Calculated properties

We ran GGA-PBE on Fe3GaAs in P-6m2, #187 and found that its maximum local magnetic moment is 2.30 μB, its magnetization is 1.05 T, its spin polarization ratio at the Fermi energy (absolute value) is 33 % and its energy by which FM order is favored over the best competing order is 67.5 meV per magnetic atom.
When CoReO4 in C2/m, #12 is calculated with r2SCAN+U+rVV10, the maximum local magnetic moment is 2.55 μB, the magnetization is 0.00 T and the energy by which FM order is favored over the best competing order is -33 meV per magnetic atom.
We ran r²SCAN on Ba3CdAl2Si3 in P-62m and found that its maximum local magnetic moment is 0.04 μB, its magnetization is 0.03 T, its spin polarization ratio at the Fermi energy (absolute value) is 19 % and its energy by which FM order is favored over the best competing order is 20 meV per magnetic atom.
When CoPd3 in Pnma, #62 is calculated with r²SCAN, the maximum local magnetic moment is 2.34 μB, the magnetization is 0.62 T, the spin polarization ratio at the Fermi energy (absolute value) is 55 % and the energy by which FM order is favored over the best competing order is 54 meV per magnetic atom. Measurements on CoPd3 (phase not stated) find an ordered moment of 1.92 μB (for Co, neutron diffraction). Measurements on CoPd3 (phase not stated) find a saturation moment per atom of 0.85 μB (extrapolated to 0 K and infinite field, magnetic induction).